Computed values

Task: estimate the r2SCAN+rVV10 result for SnMgRb₂Cl₆ [#225].
Answer: field gradient Vzz (Rb) 0.00 ×10²¹ V/m², field gradient Vzz (Mg) 0.00 ×10²¹ V/m², field gradient Vzz (Sn) 0.00 ×10²¹ V/m², field gradient Vzz (Cl) 8.01 ×10²¹ V/m², field gradient's asymmetry (Cl) 0.00 and quadrupole coupling size (Cl) 15.8 MHz

Q: What does HSE06 hybrid DFT give for CoRbBr₃ [#194]?
A: The sizes of the largest moments within atomic spheres (Co) is 2.67 μB.
When CoRbBr3 (P63/mmc) is measured, the ordered moment is 3.4 μB (for Co, 4.4 K).